| compound | space group | method | thermal pressure at 300 K (a) [MPa/K] | thermal pressure at 300 K (b) [MPa/K] | thermal pressure at 300 K (c) [MPa/K] |
|---|---|---|---|---|---|
| tetragonal OSc₃Sn | P4/mbm | r²SCAN | 4.3 | 4.3 | 2.2 |